r2SCAN+rVV10 run on triclinic Tl3InNb4O8F8 in P1, no. 1 finished: unit-cell volume (24 atoms) = 369.1 Å³
rev-vdW-DF2 run on monoclinic NaAsSeS in Cc, no. 9 finished: volume of the unit cell = 388.6 Å³, number of atoms in the cell = 16
DFT-LDA run on hexagonal tungsten aluminum carbide W2AlC in P6_3/mmc, no. 194 finished: unit-cell volume (Z = 2) = 102.4 Å³
GAM run on SrSc2Te4 in P2/m finished: unit-cell volume (Z = 1) = 249.9 Å³
MACE-MPA-0 (machine-learned potential) run on trigonal ordered W0.125Mo0.875N in P3m1, no. 156 finished: conventional cell volume (16 atoms) = 159.0 Å³
MACE-MPA-0 (machine-learned potential) run on monoclinic zinc cobalt fluoride Zn3CoF8 in C2/m, no. 12 finished: unit cell volume = 295.3 Å³, number of atoms in the cell = 24
DFT (PBEsol) run on hexagonal hafnium diboride finished: cell volume V (Z = 1) = 29.24 Å³
SevenNet-0 (machine-learned potential) run on monoclinic Ta-Nb-Al compound Ta2NbAl9 in C2/m, no. 12 finished: cell volume = 384.5 Å³, number of formula units Z = 2
DFT (PBEsol) run on tetragonal Ru-Ni-Sn compound RuNiSn8 in I-4c2, no. 120 finished: unit-cell volume (Z = 4) = 891.2 Å³
PET-MAD-S 1.6 (machine-learned potential) run on Si5C4Ge in R3m finished: unit-cell volume (hexagonal axes) = 379.4 Å³, number of formula units Z = 3
MACE-MPA-0 (machine-learned potential) run on monoclinic Ag4Cu2Sn2SOTe6 in Cm, no. 8 finished: cell volume = 896.4 Å³, number of atoms in the cell = 32
PET-MAD-S 1.6 (machine-learned potential) run on Hf2TiC2N in I4mm finished: unit cell volume = 138.2 Å³, number of atoms in the cell = 12
rev-vdW-DF2 run on rhombohedral LiGaTe2 (lithium gallium telluride) in R3m, no. 160 finished: cell volume V (hexagonal axes) = 304.2 Å³, number of atoms in the cell = 12
r2SCAN+rVV10 run on hexagonal Ca-Th-Ni compound CaTh2Ni2 in P6_3/mmc, no. 194 finished: unit cell volume (10 atoms) = 278.9 Å³
MACE-MPA-0 (machine-learned potential) run on YNi2Mg3 in P6/mmm finished: conventional cell volume = 113.0 Å³, number of formula units Z = 1
r2SCAN meta-GGA run on orthorhombic lanthanum nickel silicide LaNi4Si in Cmmm, no. 65 finished: unit cell volume = 169.6 Å³, number of formula units Z = 2, volume per atom = 14.13 Å³